First-principles data

| Formula | Symmetry | Method | Calculated density [g/cm^3] | Energy above the lowest-energy combination of other phases [meV per atom] | Cohesive energy per atom [eV per atom] |
|---|---|---|---|---|---|
| RbPb(CO3)Cl | No. 187 | r²SCAN | 4.49 | 37 | 4.67 |